DFT results

At the r2SCAN level, δ-yttrium dihydride shows a conventional cell volume (Z = 4) of 140.6 Å³ and a volume per atom of 11.72 Å³.

According to r2SCAN, Sr2SnO2S2 (space group C2/m) has a conventional cell volume of 279.3 Å³, a number of atoms in the cell of 14 and a volume per atom of 19.95 Å³.

According to PBEsol, Cd$_2$SnSSe$_2$ (space group #164) has a conventional cell volume (6 atoms) of 136.6 Å³.

At the r2SCAN level, B3 lithium chloride shows a conventional cell volume of 163.4 Å³ and a number of atoms in the cell of 8.

At the r2SCAN level, SrAgSF (space group P4/nmm) shows a conventional cell volume (8 atoms) of 150.7 Å³.

At the PBEsol level, In$_5$GaAs$_4$Sb$_2$ (space group #156) shows a conventional cell volume (Z = 1) of 352.2 Å³.

According to r²SCAN+U, CoNbO$_4$ (space group #12) has a conventional cell volume (24 atoms) of 282.2 Å³.

According to r²SCAN+rVV10, Hg$_4$OF$_2$ (space group #9) has a conventional cell volume of 523.3 Å³ and a number of formula units Z of 4.

At the rev-vdW-DF2 level, L12 Ag$_3$Mg shows a conventional cell volume of 69.72 Å³, a number of formula units Z of 1 and a volume per atom of 17.43 Å³.

At the LDA level, palladium iodate (Pd(IO$_3$)$_2$) (space group #61) shows a conventional cell volume (Z = 4) of 479.9 Å³ and a volume per atom of 13.33 Å³.

According to GFN1-xTB (tight binding), In5P4Sb (space group I-4) has a conventional cell volume of 555.5 Å³ and a number of atoms in the cell of 20.

According to r²SCAN+rVV10, FrPbBiCl6 (space group P312) has a conventional cell volume of 347.4 Å³ and a number of atoms in the cell of 9.